Simulation summary

We ran HSE06 on ordered PuI0.5Cl1.5 (space group #12) and found that its computed band gap Eg is 0.78 eV.
We ran LDA on Ni2CoPb (space group #216) (at the lattice parameters of Ni2CoSn) and found that its computed band gap Eg is 0.00 eV.
We ran HSE12 on the Fr2NbSeBr5 (100) surface (space group #107) (15.1 Å thick film) and found that its computed band gap Eg is 2.78 eV.
When HfZr2Ni (space group #123) is calculated with PBEsol, the computed band gap Eg is 0.00 eV.
We ran HSE06 on In2UO6 (space group #150) and found that its computed band gap Eg is 3.78 eV.
We ran GW (G0W0@HSE06) on SbAsTe3 (space group #12) and found that its computed band gap Eg is 0.56 eV.
We ran HSE06 on Mo2Co3Pt (space group #187) and found that its computed band gap Eg is 0.00 eV.
We ran PBEsol on W2Zr3C5 (space group R-3m) and found that its computed band gap Eg is 0.00 eV.
When alluaudite-type AgMn3(H2AsO4)(AsO4)2 is calculated with HSE06, the computed band gap Eg is 2.99 eV.
We ran HSE06 on A-site-ordered perovskite LaCu3Fe4O12 and found that its computed band gap Eg is 2.13 eV.
We ran r2SCAN on Mg2PtSn (space group #36) and found that its computed band gap Eg is 0.00 eV.
When BaSrCo4O8 (space group P-3) (-3% uniaxial strain along [0001]) is calculated with PBEsol, the computed band gap Eg is 0.00 eV.
We ran M06-SX on Ga4PAsSb2 (space group #82) and found that its computed band gap Eg is 1.44 eV.
We ran HSE06 on Ba3ScP3 (space group #62) and found that its computed band gap Eg is 1.68 eV.
We ran HSE06 on Ba8Mn3N8 (space group #12) and found that its computed band gap Eg is 0.00 eV.
When TlMnBrCl2 (space group #123) is calculated with r2SCAN+U+rVV10, the computed band gap Eg is 3.95 eV.